With vdW-DF2, we obtain for trigonal TiTaS2Te2 (P3m1) a volume of the unit cell of 158.0 Å³ and a number of formula units Z of 1.
Calculations on monoclinic Na2CoO2 (C2/c) with PBE+U yield a unit-cell volume of 786.6 Å³ and a number of atoms in the cell of 60.
Calculations on α-Ti with optB88-vdW yield a volume of the conventional unit cell (2 atoms) of 34.12 Å³ and a volume per atom of 17.06 Å³.
With r2SCAN meta-GGA, we obtain for rhombohedral Zn3CdTe3Se (R3m) a volume of the unit cell (hexagonal axes) of 686.5 Å³, a number of formula units Z of 3 and a volume per atom of 28.60 Å³.
Calculations on monoclinic Ti2O3 (C2/c) with r²SCAN+U yield a unit cell volume (Z = 4) of 216.8 Å³.
With EAM (force field), we obtain for FePd8 (I4/mmm) a unit cell volume (Z = 2) of 259.1 Å³.
Calculations on monoclinic CsCr2Cl6 (Cm) with r²SCAN+U yield a unit cell volume of 561.6 Å³ and a number of atoms in the cell of 18.
Calculations on Rb2TeS2 (C2/c) with r2SCAN meta-GGA yield a volume of the conventional unit cell (Z = 4) of 666.4 Å³.
Calculations on tetragonal Ce5Ga2Ge (I4/mcm) with r2SCAN meta-GGA yield a volume of the unit cell of 860.2 Å³ and a number of formula units Z of 4.
Calculations on hexagonal AlSb (P6_3/mmc) with DFT (PBEsol) yield a volume of the conventional unit cell of 92.11 Å³ and a number of atoms in the cell of 4.
With r2SCAN meta-GGA, we obtain for NbNi14Al (P4/mmm) a unit cell volume (16 atoms) of 176.5 Å³.
With r2SCAN meta-GGA, we obtain for YMnC2 (Cmcm) a unit-cell volume (16 atoms) of 194.1 Å³.